DFT results

Within r2SCAN+rVV10, amorphous Sb27Si19Se54 (remark: a learned potential made the glass) is found to have a high-frequency dielectric constant ε∞ of 7.43 and a static dielectric constant of 13.5. Within r2SCAN+rVV10, BaAg2SnTeSe3 [P1] is found to have an electron effective mass at 4° from [10−1] of 0.39 m_e, an electron effective mass at 11° from [111] of 0.45 m_e and a me* along [1−11] of 0.59 m_e. Within r²SCAN, SrGaAsO [#186] is found to have an average self-force constant of Sr of 105 N/m, an average self-force constant of Ga of 194 N/m, an average self-force constant of As of 137 N/m and an average self-force constant of O of 158 N/m. a β-W(100)/hexagonal AlN(10-10) stack was studied in r2SCAN+rVV10, where its minimum interfacial distance equals 2.08 Å and its interfacial dipole equals 1.36 eV. Within r²SCAN, LiAgGa₂Sn₂Se₈ [#44] is found to have a theoretical bandgap energy of 0.46 eV. Y₂Pt₃AuAl₄ [#115] was studied in r²SCAN, where its electric field gradient Vzz at Y equals 4.66 ×10²¹ V/m² and its electric field gradient asymmetry η at the yttrium nucleus equals 0.15. amorphous Ge28Ga25Se33Te14 was studied in r2SCAN with HSE06's shift (remark: a learned potential made the glass), where its n (λ = 1550 nm) equals 3.648. AlB₃N₄ [#215] (-1.5% uniaxial strain along [111]) was studied in GFN1-xTB (tight binding), where its theoretical lowest direct band-gap energy E_dir equals 5.275 eV. Within r²SCAN, Ti3Ni4 [I4/mmm] is found to have an average DOS within approximately ±0.2 eV of the Fermi level of 0.990 states/eV per atom, a G_VRH of 44.57 GPa, a Young's modulus (Voigt–Reuss–Hill average) of 122.4 GPa, a c11 of 177.6 GPa, a c12 of 160.2 GPa and a c13 of 127.9 GPa. BaRhAs [#198] was studied in r2SCAN+rVV10, where its G-modulus equals 24.6 GPa, its Young's modulus (Y) equals 67.0 GPa, its negative ratio of transverse to axial strain equals 0.36, its calculated density equals 7.09 g cm⁻³, its B equals 80.5 GPa and its universal anisotropy equals 0.42. silicon monotelluride [#36] (at 600 K) was studied in r2SCAN+rVV10, where its upper cut-off frequency enclosing 50% of the integrated spectral thermal conductivity κ(ω) equals 59 cm-1 and its upper cut-off frequency enclosing 90% of the integrated spectral thermal conductivity κ(ω) equals 227 cm-1. Within r2SCAN+rVV10, ScPSe2S2 [P-1] is found to have a bulk elastic modulus of 21 GPa.